Formula; Symmetry; Functional; Result
orthorhombic Ba3VO6; Cmc2_1; DFT-r2SCAN; saturation magnetisation μ_0M_s 0.059 T
MnFe2Pd5; Pbam; DFT-r2SCAN; DOS at E_F 0.40 per eV per atom